Crystal & Symmetry & Case & Method & Enthalpy of formation [eV per atom] \\
\hline
ScRuGa & #74 & - & GGA-PBEsol & -0.60 \\
Al$_{4}$NP$_{2}$Bi & #115 & - & r²SCAN & -0.44 \\
Ni$_{6}$Si$_{2}$B & #189 & - & r²SCAN & -0.47 \\
BaMgPdAu & #160 & - & r²SCAN & -0.67 \\
Sr$_{2}$Pt$_{4}$BiAs$_{3}$ & #115 & - & r²SCAN & -0.73 \\
RbBaSbCl$_{6}$ & #149 & - & MS-B86bl & -1.66 \\
InHfF$_{5}$ & #71 & - & r2SCAN+rVV10 & -3.31 \\
Mo$_{0.5}$Nb$_{0.5}$Pt & #51 & random alloy & r²SCAN & -0.54 \\
Cu2GeSe2Te & Imm2 & - & GGA-PBEsol & -0.17 \\
Zr$_{3}$Ni$_{6}$As$_{5}$ & #59 & - & r²SCAN & -0.75 \\
K$_{2}$AuBi & #63 & - & r2SCAN+rVV10 & -0.50 \\
Li$_{5}$AsO$_{5}$ & #12 & - & MACE-MPA-0 (machine-learned potential) & -1.91 \\